Computed values

Q: What does r2SCAN shifted to the HSE06 gap + spin-orbit coupling give for BiZrCl$_2$ [P$\bar{1}$]?
A: The calculated onset energy in excess of the band gap E$_g$ is 0.06 eV, the photon energy at which the direct absorption coefficient reaches 10 μm⁻¹ is 1.24 eV and the ideal solar conversion efficiency of a 0.5 micron thick PV cell without phonon-assisted absorption is 25.8 %.

Q: What does r2SCAN+U give for La3Ni2O7 [Cmcm]?
A: The formation energy per atom is -2.8 eV atom⁻¹.

Task: estimate the DFT-r2SCAN result for Na$_3$Al$_2$As$_3$ [Cmcm].
Answer: n(Al 3p) per atom summed over filled states 1.9, n(As 4s) per atom summed over filled states 1.6, occupied As 4s band center relative to the valence band maximum -9.91 eV, n(As 4p) per atom summed over filled states 4.2 and occupied As 4p band center relative to the valence band maximum -1.93 eV

Q: What does r2SCAN+rVV10 give for Rb$_4$As$_2$S$_5$ [Cm]?
A: The formation energy per atom is -1.0 eV atom⁻¹.

Q: What does r2SCAN+rVV10 give for Ca$_5$Sb$_3$F [I4/mcm] (at 300 K)?
A: The a-axis lattice thermal conductivity of a single 100 nm grain is 1.0 W/m-K, the phonon thermal conductivity in the b direction inside one 100 nm grain is 1.0 W/m-K and the c-axis lattice thermal conductivity of a single 100 nm grain is 1.1 W/m-K.

Q: What does r2SCAN+rVV10 give for tetragonal TlInSe$_2$ (100) covered by cubic SnTe (111)?
A: The work of separation per unit area is 0.283 J/m2, the shortest distance across the interface is 3.09 Å and the interface dipole is -0.399 eV.

Task: estimate the HSE06, without spin-orbit coupling result for MgBeSi2P4 [I-4].
Answer: calculated energy gap of the cell's light-absorbing material 1.96 eV

Task: estimate the r2SCAN+rVV10 result for CuAlP$_2$S$_6$ [R3] (at 600 K).
Answer: κ$_{lat}$ 2.3 W/m-K, lattice contribution to thermal conductivity in the isotopically pure limit 2.4 W/m-K, lattice thermal conductivity at a grain size of 100 nm 1.7 W/m-K, lattice contribution to the thermal diffusivity 1.2 mm²/s, volumetric specific heat at constant volume 2.00 MJ/(m³ K) and heat-capacity-weighted anharmonic phonon linewidth as a percentage of frequency 4.7